Computed values

Ca$_3$Mn$_2$O$_7$ (Cmc2$_1$, no. 36) | r2SCAN+U | unit cell volume: 531.4 Å³ | number of formula units Z: 4
InGaTe$_2$ (P-6m2, no. 187) | PBE+D3 | conventional cell volume (8 atoms): 267.3 Å³ | volume per atom: 33.41 Å³